DFT results

crystal & space group & system & method & result \\
\hline
hexagonal lanthanum monosulphide & P6$_3$/mmc & - & r²SCAN+rVV10 & La 5d contribution to N(E$_F$) in states per eV per La atom 0.25; La 4f contribution to N(E$_F$) in states per eV per La atom 0.072; S 3p contribution to N(E$_F$) in states per eV per S atom 0.026 \\
cubic SrSnF$_6$ & Fm-3m & gallium on the tin site (GaSn), 1 out of 4 & r²SCAN+rVV10 & total spin moment per cell 1 Bohr magnetons; maximum atom-resolved spin moment 0.163 Bohr magnetons \\
NaBr (100) (Fm-3m) deposited on KCuO$_2$ (010) (Cmcm) & - & - & r²SCAN+rVV10 & interface separation energy 0.191 J/m²; minimum atom–atom distance between film and substrate 3.15 Å; dipole-induced potential shift at the interface 0.669 eV \\
LaMn3Ti4O12 & Im-3 & - & r²SCAN+U & unscreened Drude plasma frequency ħω_p 1.61 eV; ħω of the lowest plasmon 0.92 eV; optical transparency window width ΔE above the plasmon 0.85 eV; solar absorptance α$_s$ (opaque) 81 %; daylight transmittance of a 10 nm film 77 %; absorptive part ε$_2$ of the interband dielectric function averaged from 800 to 2500 nm 2.5 \\